Computed values

TaSiC2 (space group P63mc) was studied in DFT (LDA), where its unit-cell volume equals 95.21 Å³ and its number of formula units Z equals 2.
Within MS1, LiNdSe2 (space group R-3m) is found to have a conventional cell volume (hexagonal axes) of 296.1 Å³ and a number of atoms in the cell of 12.
B2 NiTi (space group Pm-3m) was studied in DFT-PBE, where its unit cell volume equals 27.25 Å³ and its number of formula units Z equals 1.
MgHfN2 (space group R-3m) was studied in DFT-r2SCAN, where its unit-cell volume (hexagonal axes, 12 atoms) equals 134.6 Å³.
Within DFT-r2SCAN, ordered OsTe1.5Se0.5 (space group R-3) is found to have a cell volume (hexagonal axes, 36 atoms) of 766.8 Å³ and a volume per atom of 21.30 Å³.
Within Stillinger-Weber (force field), cadmium sulfide (CdS) (space group P63mc) is found to have a cell volume (12 atoms) of 298.0 Å³.
Zr6Ga2FeN3 (space group C2/m) was studied in r2SCAN+rVV10, where its unit cell volume (24 atoms) equals 379.9 Å³.
Within PET-OMAD-S (machine-learned potential), Pb3SSe2 (space group P-3m1) is found to have a cell volume of 165.0 Å³, a number of atoms in the cell of 6 and a volume per atom of 27.51 Å³.
Ag24GaSi7O32 (space group R3) was studied in DFT-r2SCAN, where its conventional cell volume (hexagonal axes, Z = 3) equals 2519 Å³ and its volume per atom equals 13.12 Å³.
NaSrSn2P2 (space group P4mm) was studied in r2SCAN+rVV10, where its cell volume (Z = 1) equals 164.9 Å³ and its volume per atom equals 27.48 Å³.
Within DFT-r2SCAN, Ba16Ag8Sc7GaO32 (space group I4/mmm) is found to have a unit cell volume of 2262 Å³, a number of formula units Z of 2 and a volume per atom of 17.67 Å³.
Hg5Bi2 (space group R-3m) was studied in r2SCAN+rVV10, where its unit cell volume (hexagonal axes, Z = 3) equals 552.1 Å³.